Calculated properties

## OsMnKO6 in P312
r2SCAN shifted to the HSE06 gap results
calculated onset energy in excess of the band gap Eg: 0.07 eV
energy at which direct absorption first reaches 10 per micrometre: 2.88 eV
direct absorption coefficient at 589 nm: 1.1 per μm
η_max of an ideal 0.5 μm thick solar cell (direct transitions only): 21.9 %

## V2Pd2O7 in C2/c
r2SCAN shifted to the HSE06 gap results
calculated onset energy in excess of the band gap Eg: 0.18 eV
energy at which direct absorption first reaches 10 per micrometre: 3.03 eV
direct absorption coefficient at 589 nm: 0.00 per μm
η_max of an ideal 0.5 μm thick solar cell (direct transitions only): 6.5 %